DFT results

Crystal & Space group & Theory & Remark & Result \\
\hline
ilmenite-type magnesium metagermanate & - & HSE06 & - & magnetic moment 0.00 μB/formula unit \\
Cr13Mn3 & Amm2 & r2SCAN & - & total magnetic moment 0.82 μB per formula unit \\
Cs$_{3}$SbS$_{3}$ & R3c & HSEsol & - & total spin moment 0.00 μB per formula unit \\
MoBO₃ & P6₃/m, no. 176 & HSE06 & - & total spin moment per formula unit 0.00 μB \\
Li$_{2}$H$_{4}$TeO$_{6}$ & C2/m & r²SCAN+rVV10 & - & net magnetic moment 0.00 μB/formula unit \\
Ni$_{5}$Ir & Cmmm & r2SCAN & - & total magnetic moment 4.54 μB per formula unit \\
Cu2GeO3 & C2/m & HSE06 & - & net moment 0.00 μB/formula unit \\
Ta$_{2}$CO$_{7}$ & P-1 & r²SCAN+rVV10 & - & net magnetic moment per formula unit 0.00 μB \\
MoMg$_{2}$O$_{4}$ & C2/c & r2SCAN & another spin order may be lower & magnetic moment 2.00 μB/formula unit \\
double perovskite OsInCa$_{2}$O$_{6}$ & - & r2SCAN & - & total spin moment 0.00 μB/formula unit \\
MoHf$_{4}$Ca$_{23}$O$_{32}$ & Cmmm & r2SCAN & the magnetic order is undecided & magnetic moment 2.00 μB/formula unit \\
RuW$_{5}$Ti$_{2}$ & P4/mmm & r2SCAN & - & net magnetic moment 0.00 μB per formula unit \\
CoPdHf & I4mm & PBEsol & another spin order may be lower & magnetic moment per formula unit 0.89 μB \\
Ba2CdWO6 & I4/m & PBEsol & - & total spin moment per formula unit 0.00 μB \\
dolomite-type BaTi(BO3)2 & R-3 & r2SCAN & - & total spin moment per formula unit 0.00 μB \\
α-MgPd3 & I4/mmm & r2SCAN & - & magnetic moment 0.00 μB per formula unit \\
MnCsF$_{4}$ & P4/mbm & r²SCAN+U+rVV10 & the magnetic order is undecided & magnetic moment 4.00 μB per formula unit \\
SnZn$_{3}$Cs$_{2}$P$_{4}$ & Ibam & r²SCAN+rVV10 & - & net moment 0.00 μB/formula unit \\
Hg$_{2}$AgYF$_{8}$ & I4/mmm & r2SCAN & - & total spin moment 0.00 μB/formula unit \\
Fe2CoPd & P4/mmm & r2SCAN & doubtful: it relaxed to a cell whose proportions differ from the given one's by over 8%; another spin order may be lower & net magnetic moment per formula unit 8.32 μB \\
AgTl$_{5}$S$_{8}$ & P-4 & r²SCAN+rVV10 & - & total spin moment 0.00 μB per formula unit \\
Al$_{2}$Ag$_{2}$Se$_{3}$S & C2 & HSE06 & - & magnetic moment 0.00 μB per formula unit \\
IrCu$_{3}$Cs$_{2}$F$_{12}$ & R-3m & r²SCAN+U & - & total spin moment per formula unit 2.00 μB \\
GaMg$_{2}$SbN$_{4}$ & I-42m & r2SCAN & - & total spin moment per formula unit 0.00 μB \\
MnO$_{5}$S & Pnma & r²SCAN+U & - & total magnetic moment 0.00 μB/formula unit \\
VCrGe2 & Amm2 & r2SCAN & - & magnetic moment 0.00 μB/formula unit \\
MnLiSb & P4/nmm & r2SCAN & - & magnetic moment 0.00 μB per formula unit \\
PtNaSi & Pnma & r²SCAN+rVV10 & - & net magnetic moment 0.00 μB/formula unit \\
HfScSi$_{4}$ & Amm2 & r2SCAN & - & total magnetic moment per formula unit 0.00 μB \\
V$_{3}$Ga$_{3}$As$_{8}$ & P-6 & LDA & - & magnetic moment 0.00 μB per formula unit \\
InKS$_{2}$ & R-3m & r²SCAN+rVV10 & - & net moment 0.00 μB per formula unit \\
Sn$_{4}$Co$_{4}$ScGe$_{2}$ & I-42m & r2SCAN & - & total magnetic moment 1.07 μB per formula unit \\